compound & space group & method & 5p orbital population per Ba atom (occupied states) & centroid of the occupied Ba 5p PDOS (E_VBM = 0) [eV] & 4s orbital population per As atom (occupied states) & centroid of the occupied As 4s PDOS (E_VBM = 0) [eV] & 4p orbital population per As atom (occupied states) & centroid of the occupied As 4p PDOS (E_VBM = 0) [eV] \\
\hline
BaAsN & P-6m2 & r2SCAN+rVV10 & 6.0 & -13.72 & 1.8 & -10.00 & 4.1 & -1.95 \\